| Compound | Symmetry | Functional | Result |
|---|---|---|---|
| tetragonal Y3Ir2Au | P4/mmm | MS-PBEl | unit-cell volume (Z = 1) 125.7 Å³; volume per atom 20.95 Å³ |
| rhombohedral ZnCo3Fe8O16 | R3m | r2SCAN+U | unit-cell volume (hexagonal axes, 84 atoms) 905.5 Å³ |
| trigonal Sn2Sb2Te5 | P-3m1 | r2SCAN+rVV10 | unit-cell volume (9 atoms) 292.4 Å³ |
| orthorhombic RuB | Immm | GGA-PBEsol | unit-cell volume 80.93 Å³; number of atoms in the cell 8; volume per atom 10.12 Å³ |
| tetragonal Hf4VRu5 | P4/mmm | r²SCAN | unit-cell volume 162.0 Å³; number of atoms in the cell 10 |
| CsCl-type RuAl | - | AM05 | unit-cell volume 26.29 Å³; number of atoms in the cell 2 |
| triclinic Hg6S2TeSe3 | P1 | Stillinger-Weber (force field) | unit-cell volume 335.0 Å³; number of atoms in the cell 12; volume per atom 27.91 Å³ |
| cubic NO2 | - | LDA | unit-cell volume 398.4 Å³; number of atoms in the cell 36 |
| Ga7Sn | I4/mmm | r²SCAN | unit-cell volume 308.8 Å³; number of formula units Z 2 |
| orthorhombic Nb4Ni | Fmmm | MACE-MPA-0 (machine-learned potential) | unit-cell volume (20 atoms) 333.7 Å³ |
| tetragonal LiMnPO4 | I-4 | GGA-PBE | unit-cell volume (14 atoms) 180.0 Å³; volume per atom 12.86 Å³ |
| cubic BaAuGa | P213 | r²SCAN | unit-cell volume 338.4 Å³; number of formula units Z 4 |
| HfSnO4 | P2/c | PET-OMat-S (machine-learned potential) | unit-cell volume (Z = 2) 170.5 Å³ |
| triclinic Nb3VO10 | P1 | HSE | unit-cell volume (Z = 1) 187.7 Å³ |
| CsCl-type HfRu | - | HSE | unit-cell volume (2 atoms) 33.34 Å³ |
| β-Sb2Te3 | - | PBE+D3(BJ) | unit-cell volume (20 atoms) 616.8 Å³; volume per atom 30.84 Å³ |